DFT (r2SCAN) gives Sc3Ni6Zn2 (space group Im-3m, No. 229) an ε_2^inter(0.5 eV) of 50, an ε_2^inter(0.75 eV) of 41, an ε_2^inter(1 eV) of 47, an ε_2^inter(1.25 eV) of 36, an ε_2^inter(1.5 eV) of 33 and an ε_2^inter(2 eV) of 31.
DFT (r2SCAN) predicts that the (101) facet of CsBaBi (space group P4/nmm, No. 129) has a surface energy per unit area of 0.25 J/m².